Computed values

At the DFT (r2SCAN) level, Fe5Sn7 [I4mm] shows a mean Bader charge (Fe) of 0.01 e and a mean Bader charge (Sn) of -0.01 e. At the DFT (r2SCAN) level, Zn₂Pt₃O₈ [C2/m, monoclinic] shows a mean Bader charge (Zn) of 1.38 e, a mean Bader charge (Pt) of 1.61 e and a mean Bader charge (O) of -0.95 e. At the r²SCAN+rVV10 level, CuGaS₂(110) on cubic ZnS(110) shows a work of separation of 1.31 J/m², a shortest distance across of 2.28 Å and an interface dipole of 0.16 eV. According to DFT (r2SCAN), Ba₂HfSnO₆ [Fm3̄m, cubic] has a strongest infrared line of 580 cm-1, a strongest infrared line's intensity of 3222 km/mol, a total infrared intensity of 9521 km/mol and a highest polar longitudinal frequency of 698 cm-1.